First-principles data

Crystal  Symmetry  Functional  Unit cell volume [Å³]  Number of atoms in the cell
Zn2Pb2GeO8  C2/m, no. 12  LDA  319.9  26